r2SCAN+rVV10 predicts that HgIn4Te2Se in P2/m has a unit cell volume of 221.2 Å³, a number of formula units Z of 1 and a volume per atom of 27.65 Å³.
HSE06 predicts that Cu2Co2PtNi in P4/mmm, no. 123 (remark: doubtful) has a unit cell volume of 77.80 Å³, a number of formula units Z of 1 and a volume per atom of 12.97 Å³.